Compound; Space group; Functional; Result
monoclinic Ca1 Cl6 Ir1; C2/m, monoclinic; r2SCAN+rVV10; "unit cell volume (16 atoms) 449.1 Å³; volume per atom 28.07 Å³"
NbMoGe4; C2/m; r²SCAN; "unit-cell volume 187.7 Å³; number of atoms in the cell 12"
Ti2CoZn; P4/mmm; r2SCAN+rVV10; "unit cell volume 55.57 Å³; number of formula units Z 1; volume per atom 13.89 Å³"
fluorite-type PtSn2; -; r²SCAN; "conventional cell volume (12 atoms) 272.2 Å³; volume per atom 22.68 Å³"
triclinic Br1 Cd2 Cl3 O4 Pb4; P1, triclinic; rVV10; "unit cell volume 316.1 Å³; number of formula units Z 1; volume per atom 22.58 Å³"
trigonal In3 S1 Te2; P-3m1, trigonal; PET-OMAD-S (machine-learned potential); unit cell volume (Z = 1) 159.5 Å³
rhombohedral F2 O2 W1; R3c, rhombohedral; r2SCAN+rVV10; "unit-cell volume (hexagonal axes) 1231 Å³; number of formula units Z 18"
orthorhombic Al5 Co6 Cr1; Cmmm, orthorhombic; r²SCAN; "unit cell volume 273.8 Å³; number of formula units Z 2; volume per atom 11.41 Å³"
Bi2Nb3S6; P63/mcm; r²SCAN; "unit cell volume (Z = 2) 502.9 Å³; volume per atom 22.86 Å³"
tetragonal Ca1 Cu2 Ti1; P4/mmm, tetragonal; r²SCAN; "conventional cell volume 70.37 Å³; number of atoms in the cell 4"
orthorhombic Be1 Na2 Se2; Ibam, orthorhombic; r2SCAN+rVV10; conventional cell volume (Z = 4) 414.6 Å³
tetragonal Cu1 Si3 Sr1; I4mm, tetragonal; r²SCAN; "unit cell volume 179.2 Å³; number of atoms in the cell 10"
Pt2Te; P63/mmc; r2SCAN+SOC; "volume of the conventional unit cell 117.2 Å³; number of formula units Z 2"
orthorhombic La4 Na1 Ni1 O8; Cmmm, orthorhombic; PBE+U; "volume of the conventional unit cell 388.4 Å³; number of formula units Z 2"
orthorhombic Na1 O6 Se2 Y1; Pna21, orthorhombic; r2SCAN+rVV10; unit-cell volume (Z = 4) 570.0 Å³
Sc4SeS3Cl4; Fmm2; HSE06+D3; "cell volume 1157 Å³; number of atoms in the cell 48"
tetragonal H4 N2 Sr1; I41/amd, tetragonal; HSE06; unit cell volume (28 atoms) 333.4 Å³
TiO2; P63/mmc; r²SCAN; "volume of the conventional unit cell 292.2 Å³; number of formula units Z 4; volume per atom 24.35 Å³"
tetragonal At4 Mg1 Rb2; I4/mmm, tetragonal; r2SCAN+rVV10; conventional cell volume (14 atoms) 650.4 Å³
trigonal Cd1 Mg1 S1 Se1; P3m1, trigonal; AM05; unit-cell volume (4 atoms) 103.8 Å³
rock-salt VN; -; TPSS; "unit cell volume 69.49 Å³; number of formula units Z 4"
triclinic As2 Ca1 Sb1; P-1, triclinic; r2SCAN+rVV10; "cell volume V 201.4 Å³; number of atoms in the cell 8"
glaserite-type Rb3YV2O8; -; r²SCAN; "cell volume 244.6 Å³; number of atoms in the cell 14; volume per atom 17.47 Å³"
hexagonal Mo3 N4 W1; P63mc, hexagonal; PET-MAD-S 1.6 (machine-learned potential); cell volume V (16 atoms) 160.9 Å³
monoclinic O4 Th1 Zr1; C2/c, monoclinic; r²SCAN; "unit-cell volume (Z = 4) 327.1 Å³; volume per atom 13.63 Å³"
orthorhombic Ge3 Si1 Ti1 W1; Amm2, orthorhombic; GGA-PBEsol; "conventional cell volume 177.3 Å³; number of formula units Z 2"
FeSb2F8; C2/m; r2SCAN+rVV10; conventional cell volume (22 atoms) 316.4 Å³
monoclinic Ga1 In1 O4 Si1; C2/m, monoclinic; r²SCAN; "volume of the unit cell (Z = 4) 405.1 Å³; volume per atom 14.47 Å³"
hexagonal Ca1 I6 Sr2; P-62m, hexagonal; LDA; volume of the unit cell (9 atoms) 301.7 Å³
tetragonal AgI; -; PBE+D3(BJ); "conventional cell volume 120.6 Å³; number of formula units Z 2; volume per atom 30.16 Å³"
orthorhombic Cu1 K1 O2; Cmcm, orthorhombic; r2SCAN+D3(BJ)-ATM; cell volume (Z = 4) 269.8 Å³
TaPd6Zn; P4/mmm; r²SCAN; volume of the unit cell (8 atoms) 119.0 Å³